We ran PBEsol on Re2TeMoO12 (P4mm) and found that its cell volume is 234.2 Å³, its number of atoms in the cell is 16 and its volume per atom is 14.64 Å³.